Ir3Te2 (space group R32) by r2SCAN => unit cell volume (hexagonal axes) 301.3 Å³, number of formula units Z 3, volume per atom 20.08 Å³